Computed values

Sm₂Ni₃Si₅ [Ibam, No. 72] | DFT-r2SCAN | Sm 5d projected DOS at the Fermi level (states/eV per Sm atom) 0.28 | Ni 3d projected DOS at the Fermi level (states/eV per Ni atom) 0.25 | Si 3p projected DOS at the Fermi level (states/eV per Si atom) 0.15
Hf6ZnSb2 [P-62m] | DFT-r2SCAN | real dielectric function ε1(633 nm) 3.5 | imaginary part of the dielectric constant at a wavelength of 633 nm 22
Bi₂ZnPdO₆ [R3, No. 146], p-type transport | HSE06+SOC | thermopower S with 1e+18 carriers/cm³ at 300 K 644 μV K⁻¹ | thermopower S with 1e+19 carriers/cm³ at 300 K 446 μV K⁻¹ | thermopower S with 1e+20 carriers/cm³ at 300 K 256 μV K⁻¹ | thermopower S with 1e+21 carriers/cm³ at 300 K 118 μV K⁻¹
SrGaWO₅ [C2/c, No. 15] | r2SCAN+U | crystal density 6.43 g/cc